Calculated properties

A Cu vacancy in Cu2InBSe4 (I-4) (2c site at fractional coordinates (0, 0.5, 0.25), growth optimized for forming this defect) was studied in r2SCAN with HSE06 band edges, where its formation energy with Fermi level in mid gap equals -0.41 eV.
Ce incorporated on the Sm sublattice in Sm(SeO3)Cl (Pnma) (in equilibrium with the competing phases the host would decompose into) was studied in r2SCAN with HSE06 band edges, where its formation energy with Fermi level in mid gap equals 0.73 eV.
A Mg vacancy in Cu2MgSiTeSe3 (Cm) (growth conditions most conducive to defect formation) was studied in r2SCAN with HSE06 band edges (remark: further charges may be stable), where its formation energy with Fermi level in mid gap equals 0.23 eV.
Within r2SCAN with HSE06 band edges, a Sn self-interstitial in AgSnO(PO4) (C2/c) (in equilibrium with the competing phases the host would decompose into) (remark: further charges may be stable) is found to have a formation energy with Fermi level in mid gap of 5.33 eV.
Within r2SCAN with HSE06 band edges, F incorporated on the O sublattice in Sr2SmSbO6 (P2_1/c) (4e site at (0.18, 0.03, 0.27), most favorable growth conditions for the defect) is found to have a formation energy with Fermi level in mid gap of 0.64 eV.
Within r2SCAN with HSE06 band edges, F incorporated on the O sublattice in Rb2TbYO4 (P-3m1) (Wyckoff position 2d (1/3, 2/3, 0.91), most favorable growth conditions for the defect) (remark: further charges may be stable) is found to have a formation energy with Fermi level in mid gap of 0.07 eV.
A Na vacancy in NASICON-type NaSn2(PO4)3 (R-3c) (growth conditions most conducive to defect formation) was studied in r2SCAN with HSE06 band edges, where its formation energy with Fermi level in mid gap equals 0.31 eV.
Within r2SCAN+rVV10 with HSE06 band edges, H at an interstitial site in As2Se3 (Pnma) (growth conditions most conducive to defect formation) (remark: The perfect crystal gains by a distortion that a defect or a carrier set off in another calculation, so it is probably unstable at 0 K, and these numbers are for the undistorted form) is found to have a formation energy with Fermi level in mid gap of 1.02 eV.
Within r2SCAN+rVV10 with HSE06 band edges, P incorporated on the N sublattice in C10H8CdN6S2 (Cmce) (16g, (x, y, z) = (0.17, 0.08, 0.15), μi fixed by the compound's decomposition phases) is found to have a formation energy with Fermi level in mid gap of 2.78 eV.
A Zn-on-Tm antisite defect in CsTmZnSe3 (Cmcm) (growth conditions most conducive to defect formation) was studied in r2SCAN+rVV10 with HSE06 band edges, where its formation energy with Fermi level in mid gap equals 0.43 eV.
Si incorporated on the Al sublattice in CuHg2AlTe4 (Pmn2_1) (growth conditions most conducive to defect formation) was studied in r2SCAN+rVV10 with HSE06 band edges, where its formation energy with Fermi level in mid gap equals 0.55 eV.
A Zr-on-Sr antisite defect in tetragonal SrZrO3 (growth conditions most conducive to defect formation) was studied in r2SCAN with HSE06 band edges (remark: further charges may be stable; The perfect crystal gains by a distortion that a defect or a carrier set off in another calculation, so it is probably unstable at 0 K, and these numbers are for the undistorted form), where its formation energy with Fermi level in mid gap equals -1.83 eV.